Computed values

compound	symmetry	case	theory	remark	result	expt.
KBiTeSe	R3m	temperature: 900, bands: hse06, carriers: holes, doping: 19	strained cells' stresses (r2SCAN+rVV10)	-	longitudinal elastic constant cl (input to AMSET) 60 GPa	-
LaCu2Si3	P6/mmm	-	PBEsol	-	lowest ω_opt(Γ) (< 0 if imaginary) 110.1 cm^-1	-
Ni3Ti2Si4	Cmce	-	r²SCAN	-	Vzz(Ti) -3.70 ×10²¹ V/m²; quadrupole asymmetry parameter for titanium 0.80; absolute value of the nuclear quadrupole coupling constant of titanium 22.1 MHz; maximum titanium nuclear quadrupole resonance (NQR) frequency 4.41 MHz	-
RhZnSr2O6	P21/c	-	r²SCAN	-	Weiss temperature -157 K	-
RhRuTi2(110) surface	Fm-3m	film 8.6 angstroms in thickness	HSE06	-	calculated VBM–CBM gap 0.0 eV	-
zinc-blende silver iodide	-	-	r2SCAN and r2SCAN+rVV10	-	maximum Pockels coefficient r_max 4.88 pm/V; maximum electro-optic figure of merit n³r 49.9 pm/V; maximum electro-optic figure of merit n³r/ε (ε along the field) 7.86 pm/V; refractive index n 2.171	refractive index = 2.22 (sphalerite, at 589 nm)
InAu5La6	Immm	-	r²SCAN	-	Vzz(In) 5.79 ×10²¹ V/m²; quadrupole asymmetry parameter for indium 0.65; absolute value of the nuclear quadrupole coupling constant of indium 108 MHz; maximum indium nuclear quadrupole resonance (NQR) frequency 17.4 MHz	-
Sc3CoNi2	Cmmm	-	r²SCAN	-	Bader volume averaged over Sc sites 10.8 Å³; Bader volume averaged over Co sites 20.3 Å³; Bader volume averaged over Ni sites 20.5 Å³	-
GaRbCs2F6	Fm-3m	-	r²SCAN	-	ΔE_hull 0.0 meV atom⁻¹; atomization energy per atom 4.09 eV/atom; mass density 4.63 g/cm3	-
V2O3F	Amm2	-	r2SCAN+U	-	calculated VBM–CBM gap 0.5 eV	-
In3GaAs4	Pmm2	neutral Ga interstitial, 32-atom cell, from the pure elements	HSE06	doubtful: it includes the strain energy of another functional's geometry	formation energy E_f 2.7 eV	-
tetragonal AuCsBr3 perovskite	I4/mmm	electrons	r2SCAN + SOC	The undoped crystal's own electrons and holes change the coefficient by 10 μV/K or more up to 10¹⁹ per cm³ at 600 K and up to 10¹⁹ at 900 K, and the second set's often at heavier doping and lower temperature too. Those values hang on the gap, and on giving electrons and holes the same relaxation time. r2SCAN usually makes a gap too narrow. HSE06 gives these bands a gap of 0.72 eV	Seebeck coefficient at 600 K and a carrier concentration of 1e+18 cm⁻³ -163 μV K⁻¹; Seebeck coefficient at 600 K and a carrier concentration of 1e+19 cm⁻³ -340 μV K⁻¹; Seebeck coefficient at 600 K and a carrier concentration of 1e+20 cm⁻³ -166 μV K⁻¹; Seebeck coefficient at 600 K and a carrier concentration of 1e+21 cm⁻³ -35 μV K⁻¹	-
NiGa	P6/mmm	-	r²SCAN	-	energy width ΔE of the hyperbolic window 0.00 eV; average imaginary part of the interband relative permittivity (800–2500 nm) 26	-
Er2MoO5	P4/m	-	HSE06	4f levels left out	calculated min. direct gap 1.52 eV	-
Ni2HgRb3F9	P-3m1	-	r2SCAN+U	-	atomic volume 15 Å³ per atom	-
TaCo2B4	Immm	-	r²SCAN	-	Ta root mean square displacement (1D RMSD) at 298 K 0.041 Å; Co root mean square displacement (1D RMSD) at 298 K 0.054 Å; B root mean square displacement (1D RMSD) at 298 K 0.060 Å	-